r2SCAN run on CdMgO6Zn4 in P3, No. 143, under biaxial strain of +1.5% in the (0001) plane finished: energy relative to the unstrained cell = 3.042 meV/atom, mean in-plane stress, positive in tension = 2.916 GPa
PET-OMat-S (machine-learned potential) run on AgCu4Ti in F-43m, No. 216, +1.5% shear, axes [001] and [110] finished: energy relative to the unstrained cell = 0.656 meV/atom, shear stress = 1.036 GPa